Calculated properties

With PBE, we obtain for SnGd2S5 [Pbam, No. 55] a total magnetic moment per formula unit of 0.00 μB.
Calculations on In3Cu2Ti3 [P-62m, No. 189] with HSE06 yield a net magnetic moment of 0.96 μB per formula unit.
Calculations on Fe7Te2I10 [C2/m] with r2SCAN+U+rVV10 (remark: the magnetic order is undecided) yield a magnetic moment per formula unit of 4.00 μB.
Calculations on Ni4PdCo3 [Cm, No. 8] with HISS (remark: another spin order may be lower) yield a total spin moment of 9.92 μB/formula unit.